According to GGA-PBEsol, UMo4Al8 (I4/mmm) has a unit-cell volume of 432.1 Å³ and a number of formula units Z of 2.

At the AM05 level, monoclinic Sn2Mg2Se3Te (Cm, #8) shows a unit-cell volume of 406.5 Å³, a number of formula units Z of 2 and a volume per atom of 25.40 Å³.

At the r²SCAN level, tetragonal PtIrCo14 (P4/mmm, #123) shows a unit-cell volume of 183.7 Å³ and a number of formula units Z of 1.

According to HSE, rhombohedral RhCoCa3O6 (R-3c, #167) has a unit-cell volume (hexagonal axes) of 782.1 Å³ and a number of atoms in the cell of 66.

At the GGA-PBE level, orthorhombic AlGaIn2P4 (Pmm2, #25) shows a unit-cell volume of 187.9 Å³ and a number of formula units Z of 1.

According to PET-OMat-S (machine-learned potential), MoAlB MAB phase (Cmcm) has a unit-cell volume of 140.7 Å³ and a number of formula units Z of 4.

At the r²SCAN level, CaAg2Zn (Pnma) shows a unit-cell volume of 327.0 Å³, a number of formula units Z of 4 and a volume per atom of 20.44 Å³.

At the r²SCAN level, tetragonal Rh2ScGe2 (I4/mmm, #139) shows a unit-cell volume (10 atoms) of 165.7 Å³.

At the GGA-PBEsol level, GaAlN2 (R3m) shows a unit-cell volume (hexagonal axes, 12 atoms) of 131.1 Å³.

According to HSE, orthorhombic ordered Cd0.75Hg0.25Te (Amm2, #38) has a unit-cell volume (16 atoms) of 565.3 Å³.

At the PBE+D3(BJ) level, trigonal ReWS3Se (P3m1, #156) shows a unit-cell volume (Z = 2) of 213.6 Å³.

According to r²SCAN, rhombohedral Pd4Yb3 (R-3, #148) has a unit-cell volume (hexagonal axes, Z = 6) of 842.9 Å³ and a volume per atom of 20.07 Å³.

According to GGA-PBE, tetragonal Pt3PdSiGe3 (I4mm, #107) has a unit-cell volume of 255.5 Å³ and a number of atoms in the cell of 16.

According to r2SCAN+D3(BJ)-ATM, rhombohedral elemental antimony has a unit-cell volume (hexagonal axes) of 184.4 Å³ and a number of atoms in the cell of 6.

At the r²SCAN level, Sr2MgWO6 (Fm-3m) shows a unit-cell volume (Z = 4) of 495.2 Å³.

At the r²SCAN level, orthorhombic V2Nb4Si5 (Ibam, #72) shows a unit-cell volume of 642.4 Å³ and a number of formula units Z of 4.